Calculated properties

r²SCAN shifted to the HSE06 gap run on lanthanum tungsten nitride (La2WN4) in Fddd finished: calculated E_onset − E_g = 0.39 eV, direct absorption onset at α = 10 μm⁻¹ = 3.53 eV, direct absorption coefficient at 589 nm = 0.00 per μm, ideal solar cell efficiency η (thickness L = 0.5 μm, direct absorption) = 6.7 %
r²SCAN+U shifted to the HSE06 gap run on lithium tungsten fluoride (LiWF6) in P-1 finished: calculated E_onset − E_g = 3.95 eV, direct absorption onset at α = 10 μm⁻¹ = 6.18 eV, direct absorption coefficient at 589 nm = 0.00 per μm, ideal solar cell efficiency η (thickness L = 0.5 μm, direct absorption) = 2.5 %
r²SCAN shifted to the HSE06 gap run on Pt2SeS in P-4m2 finished: calculated E_onset − E_g = 0.53 eV, direct absorption onset at α = 10 μm⁻¹ = 2.35 eV, direct absorption coefficient at 589 nm = 1.2 per μm, ideal solar cell efficiency η (thickness L = 0.5 μm, direct absorption) = 19.8 %
r²SCAN+U shifted to the HSE06 gap run on lithium nickel tin oxide (Li5Ni5Sn2O12) in C2 finished: calculated E_onset − E_g = 0.08 eV, direct absorption onset at α = 10 μm⁻¹ = 2.51 eV, direct absorption coefficient at 589 nm = 2.4 per μm, ideal solar cell efficiency η (thickness L = 0.5 μm, direct absorption) = 21.0 %
r²SCAN+rVV10 shifted to the HSE06 gap run on MnAs2S4 in C2/m finished: calculated E_onset − E_g = 0.24 eV, direct absorption onset at α = 10 μm⁻¹ = 2.61 eV, direct absorption coefficient at 589 nm = 6.0 per μm, ideal solar cell efficiency η (thickness L = 0.5 μm, direct absorption) = 22.4 %
r²SCAN+rVV10 shifted to the HSE06 gap run on rubidium sodium aluminum antimonide (Rb2NaAlSb2) in Ibam finished: calculated E_onset − E_g = 0.36 eV, direct absorption onset at α = 10 μm⁻¹ = 2.29 eV, direct absorption coefficient at 589 nm = 2.6 per μm, ideal solar cell efficiency η (thickness L = 0.5 μm, direct absorption) = 17.4 %
r²SCAN+rVV10 shifted to the HSE06 gap run on cesium cerium uranium selenide (Cs2CeU2Se6) in C2/m finished: calculated E_onset − E_g = 0.08 eV, direct absorption onset at α = 10 μm⁻¹ = 0.72 eV, direct absorption coefficient at 589 nm = 4.4 per μm, ideal solar cell efficiency η (thickness L = 0.5 μm, direct absorption) = 17.4 %
r²SCAN+rVV10 shifted to the HSE06 gap run on Cs2RhCl4F2 in C2/m finished: calculated E_onset − E_g = 0.06 eV, direct absorption onset at α = 10 μm⁻¹ = 1.89 eV, direct absorption coefficient at 589 nm = 0.90 per μm, ideal solar cell efficiency η (thickness L = 0.5 μm, direct absorption) = 15.5 %
r²SCAN shifted to the HSE06 gap run on lutetium plutonium oxide (LuPuO4) in P4/mmm finished: calculated E_onset − E_g = 0.48 eV, direct absorption onset at α = 10 μm⁻¹ = 2.13 eV, direct absorption coefficient at 589 nm = 8.0 per μm, ideal solar cell efficiency η (thickness L = 0.5 μm, direct absorption) = 19.4 %
r²SCAN shifted to the HSE06 gap run on K5GaSn2 intermetallic in P21/m finished: calculated E_onset − E_g = 0.32 eV, direct absorption onset at α = 10 μm⁻¹ = 1.20 eV, direct absorption coefficient at 589 nm = 39 per μm, ideal solar cell efficiency η (thickness L = 0.5 μm, direct absorption) = 10.8 %
r²SCAN+rVV10 shifted to the HSE06 gap run on PuS2Br2 in C2/m finished: calculated E_onset − E_g = 0.18 eV, direct absorption onset at α = 10 μm⁻¹ = 1.77 eV, ideal solar cell efficiency η (thickness L = 0.5 μm, direct absorption) = 27.6 %
r²SCAN+rVV10 shifted to the HSE06 gap run on Na3Ca2PaTe6 in C2/m finished: calculated E_onset − E_g = 0.22 eV, direct absorption onset at α = 10 μm⁻¹ = 2.69 eV, direct absorption coefficient at 589 nm = 0.00 per μm, ideal solar cell efficiency η (thickness L = 0.5 μm, direct absorption) = 12.6 %